Compound & Space group & Case & Theory & Work function [eV] \\
\hline
Nb2RhAu2 & Immm & (010) surface, 8.0 Å film & HISS+SOC & 4.6 \\